Simulation summary

| Formula | Space group | Method | Remark | Net moment [μB/formula unit] |
|---|---|---|---|---|
| SmZnAsO | R-3m, rhombohedral | HSE06 | 4f moments left out | 0.00 |
| Ba2LaRuS2O4 | I4/mmm, tetragonal | HSE06 | not the ground state | 3.0 |
| sodium copper indium telluride NaCuIn2Te4 | I-42m, tetragonal | r2SCAN+rVV10 | - | 0.00 |
| ZnGe4P2 | I41/amd, tetragonal | r2SCAN+rVV10 | - | 0.00 |
| manganese cobalt boride MnCoB4 | Pmn21, orthorhombic | r2SCAN | - | 0.00 |
| rubidium cadmium tin arsenide Rb2Cd3SnAs4 | Cm, monoclinic | r2SCAN+rVV10 | - | 0.00 |
| LiCo34BO36 | Pm, monoclinic | r2SCAN+U | the magnetic order is undecided | 6.00 |
| ruthenium iron aluminum carbide RuFe2AlC | P4/mmm, tetragonal | HSE06 | another spin order may be lower | 4.50 |
| Ba3Nb2O6N | I4/mmm | r2SCAN | the magnetic order is undecided | 0.69 |
| gadolinium gallium carbide Gd3GaC | Pm-3m, cubic | r2SCAN | another spin order may be lower | 21.2 |
| cesium cobalt oxide CsCo2O4 | I-4, tetragonal | r2SCAN | - | 1.00 |
| W2MnTe4Se2 | P3m1 | HSE06 | not the ground state | 3.00 |
| YMn6Ge6 | P6/mmm | r2SCAN | - | 0.00 |
| monoclinic tungsten dioxide | - | BEEF-vdW | - | 0.00 |
| PuAsTe | P4/nmm, tetragonal | r2SCAN-L | other calculations of this phase find no net moment | 4.69 |
| Mn3FePd2Ni6 intermetallic | Pmm2, orthorhombic | r2SCAN | another spin order may be lower | 19.16 |